First-principles data

crystal, case, theory, remark, result
"amorphous indium-gallium-zinc-oxygen (14.3 at.% In, 14.3 at.% Ga, 14.3 at.% Zn and 57.1 at.% O)", Pb_{In}, HSE, this method missed its lab check; a learned potential made the glass; only 3 of 6 sites gave a value; often inside a band, standard deviation over sites of the vertical level above valence band (charge +1 to 0) 0.21 eV
amorphous AlN, C on N's site, HSE, this method missed its lab check in oxides; a learned potential made the glass; only 2 of 6 sites gave a value, standard deviation over sites of the vertical level above valence band (charge 0 to +1) 0.30 eV
amorphous scandium-oxygen (40 at.% Sc and 60 at.% O), H_{O}, HSE, this method missed its lab check; a learned potential made the glass, standard deviation over sites of the vertical level above valence band (charge 0 to +1) 0.16 eV; standard deviation over sites of the vertical level above valence band (charge -1 to 0) 0.20 eV